Computed values

Calculations on BaNiGa intermetallic (No. 187) with PBEsol yield a theoretical E_gap of 0.0 eV. With r2SCAN+SOC, we obtain for S substituting for O (SO) in barium magnesium oxide (Ba3MgO) (No. 221) (sublattice concentration 1/8) a density of states N(E) averaged over approximately EF ± 0.4 eV of 0.896 states/eV per atom. Calculations on Sc4Pd7Ga6 intermetallic (No. 229) with r²SCAN yield a Ga 4p electron count per atom (filled states) of 2.3 and an EF-referenced center of mass of the occupied Ga 4p partial DOS of -2.93 eV. With r²SCAN, we obtain for Sr2MgZnSb2F2 (No. 115) an atomic volume of 23 Å³/atom. With HSE06, we obtain for P substituting for Sc (PSc) in amorphous scandium-oxygen (40 at.% Sc and 60 at.% O) (site-averaged) (remark: this method failed its lab check; a learned potential made the glass) a (2+/+) defect level above the top of the valence band of 4.67 eV, a (2+/+) defect level below the bottom of the conduction band of 0.81 eV, a (+/0) defect level above the top of the valence band of 2.62 eV, a (+/0) defect level below the bottom of the conduction band of 2.86 eV, a (0/−) defect level above the top of the valence band of 4.88 eV and a (0/−) defect level below the bottom of the conduction band of 0.61 eV. With r²SCAN, we obtain for rubidium palladium fluoride (Rb2PdF4) (No. 123) an avg. on-site spring constant k of Rb of 40 N/m, an avg. on-site spring constant k of Pd of 402 N/m and an avg. on-site spring constant k of F of 108 N/m. With PBEsol, we obtain for Mg2Bi2S4BrCl (No. 8) an incompressibility of 43 GPa. With r²SCAN, we obtain for Ca6CuAg5 intermetallic (No. 65) a ⟨ε2^inter⟩ (800–2500 nm) of 3.6. With N12, we obtain for Pd2CdIn5 (Amm2) (remark: doubtful: it relaxed to a cell whose proportions differ from the given one's by over 8%) an enthalpy of formation of -0.3 eV per atom. With r²SCAN, we obtain for Ca5MgNi4 intermetallic (No. 12) a reflectance at 450 nm of 52 %, a reflectance at 550 nm of 49 %, a reflectance at 633 nm of 54 % and a reflectance at 650 nm of 54 %. With r2SCAN+rVV10, we obtain for silver selenide (AgSe) (No. 63) a Re(ε) at 633 nm of 4.5 and an imaginary part of the dielectric function at 633 nm of 3.2. With LDA, we obtain for FeSi (iron monosilicide) (No. 221) an energy per atom referenced to the P213 structure of 8.53 meV atom⁻¹. Calculations on nickel germanide (Ni3Ge) (No. 194) with r²SCAN yield a Re(ε) at 633 nm of -6.0 and an imaginary part of the dielectric function at 633 nm of 19. With r2SCAN+U shifted to the HSE06 gap, we obtain for FeV(PO4)2F2 (No. 2) an index of refraction at 42° to the b-axis for a wavelength of 589 nm of 1.97, a refractive index at 589 nm at 29° to the c axis of 2.48 and an index of refraction at 589 nm along a principal axis tilted 5° from a of 2.63. Calculations on a random mixed crystal of Sr(Ru0.25As0.75)2O6 (No. 162) with r²SCAN yield a mean Ru–O NN distance of 1.94 Å and a mean As–O NN distance of 1.84 Å. Calculations on titanium telluride (TiTe4) (No. 124) with r²SCAN yield an atomic volume of 30 Å³/atom. With r²SCAN, we obtain for Sc2Co2Si (C2/c) a magnitude of the Co quadrupole coupling constant of 6.87 MHz, a maximum cobalt nuclear quadrupole resonance (NQR) frequency of 1.45 MHz, a main component Vzz of the EFG tensor at Si of -3.08 ×10²¹ V/m² and an asymmetry parameter of the electric field gradient at Si of 0.29. With PBEsol with the coupling to phonons, we obtain for Y4Se3S (I4/mmm) an electronic specific heat coefficient γ of 15.66 mJ/(mol K²). Calculations on BaAg2SiTe2S2 (No. 5) with r2SCAN+rVV10 yield an elastic stiffness C46 of -5.8 GPa. Calculations on ZnO (zinc monoxide) (No. 156) (under biaxial strain of +1.2% in the (0001) plane) with PET-OMat-S (machine-learned potential) yield an energy difference ΔE with respect to the unstrained lattice of 2.423 meV atom⁻¹ and a half-trace of the in-plane stress tensor (compression negative) of 2.630 GPa. With Boltzmann equation in r2SCAN+rVV10, we obtain for ScGeSbTe4 (Pnma) a fractional contribution of intermode tunnelling to κph at room temperature from the phonon Boltzmann equation in r2SCAN of 9.00 %, a max/min LTC anisotropy at room temperature (DFT-r2SCAN + BTE) of 6.36, a minimum principal component of κph(300 K) from the BTE at the r²SCAN level of 0.35 W/mK, a r2SCAN Boltzmann-equation mean phonon linewidth relative to frequency at room temperature of 2.00 % and an average lattice thermal conductivity at room temperature from the Boltzmann transport equation with r2SCAN of 1.00 W/mK. Calculations on PaPuGa6 intermetallic (No. 187) with r²SCAN yield a Pa spin moment magnitude (with SOC) of 0.40 μ_B, a Pu spin moment magnitude (with SOC) of 4.72 μ_B and a net μ_spin (SOC) of 4.62 μB per formula unit. Calculations on a neutral P vacancy (site 1 of 8) in Ga7AlP8 (R3m) (48-atom cell) with HSE06 (remark: doubtful) yield a theoretical largest spacing between adjacent energy levels near the Fermi level of 0.844 eV, a total spin moment per cell of 1 μ_B and a largest local magnetic moment (spin contribution) of 0.167 μ_B. With PBEsol, we obtain for scandium zirconium tin carbide (ScZrSnC) (No. 164) an enthalpy of formation of -0.8 eV per atom.